Calculated properties

r2SCAN meta-GGA run on Cs₁₀Ge₄MoS₁₆ (Cm) finished: cell volume V = 2248 Å³, number of atoms in the cell = 62
DFT (PBEsol) run on AgTeF₆ (Fm3̄m) finished: unit cell volume (32 atoms) = 629.6 Å³
DFT (PBEsol) run on Hg₇S₃SeTe₃ (R3m) finished: cell volume (hexagonal axes, Z = 3) = 1243 Å³
r2SCAN meta-GGA run on Sr₂RuCoSi₂ (P4̄m2) finished: volume of the unit cell = 145.8 Å³, number of atoms in the cell = 6, volume per atom = 24.30 Å³
r2SCAN+U run on BaV₁₀O₁₇ (C2/c) finished: conventional cell volume = 1213 Å³, number of formula units Z = 4
r2SCAN+rVV10 run on CaTlSCl (R3m) finished: unit cell volume (hexagonal axes, 12 atoms) = 329.5 Å³
DFT (PBEsol) run on Hg₃CdTe₄ (Pc) finished: unit-cell volume = 552.5 Å³, number of formula units Z = 2
r2SCAN meta-GGA run on NbV₁₅Si₈O₅₆ (R3) finished: unit-cell volume (hexagonal axes) = 3262 Å³, number of atoms in the cell = 240
PET-OMat-S (machine-learned potential) run on Pd₂Au₈Ag (C2/m) finished: conventional cell volume = 382.0 Å³, number of atoms in the cell = 22
r2SCAN meta-GGA run on TaMn₃ (P3m1) finished: cell volume V (12 atoms) = 168.4 Å³
r2SCAN meta-GGA run on Sc₅Zr₂TiN₈ (R3̄m) finished: unit cell volume (hexagonal axes, 48 atoms) = 541.0 Å³
r2SCAN+rVV10 run on C₉H₇ClF₃NO₄S (P1̄) finished: volume of the conventional unit cell = 561.6 Å³, number of atoms in the cell = 52
r2SCAN meta-GGA run on La₃Zn₃In₂ (Cmcm) finished: cell volume (Z = 4) = 831.0 Å³
DFT (PBE) run on CsPtPb4 (P4/nbm) finished: unit cell volume (12 atoms) = 442.4 Å³
r2SCAN meta-GGA run on Hf₂ON₂ (P2₁/m) finished: volume of the conventional unit cell = 124.3 Å³, number of formula units Z = 2
PET-OMAD-S (machine-learned potential) run on GeBi₂Te₄ (I4̄m2) finished: unit cell volume = 452.2 Å³, number of formula units Z = 2, volume per atom = 32.30 Å³
Stillinger-Weber (force field) run on Zn₇HgSe₇Te (P3m1) finished: unit cell volume = 386.7 Å³, number of atoms in the cell = 16, volume per atom = 24.17 Å³
MACE-MPA-0+D3(BJ) (machine-learned potential) run on ZnSeF (C2) finished: volume of the conventional unit cell (Z = 4) = 241.0 Å³
r2SCAN meta-GGA run on Cs2WOBr3Cl2 (Fmm2) finished: unit cell volume = 1174 Å³, number of atoms in the cell = 36, volume per atom = 32.60 Å³
MACE-MPA-0 (machine-learned potential) run on Ca₂PbZrO₆ (Fm3̄m) finished: volume of the unit cell (40 atoms) = 596.1 Å³
r2SCANh run on α-PbO2-type SnO₂ (Pbcn) finished: volume of the conventional unit cell (12 atoms) = 140.9 Å³
r2SCAN meta-GGA run on hydrophilite (CaCl₂) finished: conventional cell volume (Z = 2) = 169.9 Å³
r2SCAN+rVV10 run on KAu2Sb2 (P4/nmm) finished: cell volume = 256.3 Å³, number of atoms in the cell = 10, volume per atom = 25.63 Å³
PET-OMat-S (machine-learned potential) run on Ti6RhCu (Pmmm) finished: unit cell volume = 127.3 Å³, number of atoms in the cell = 8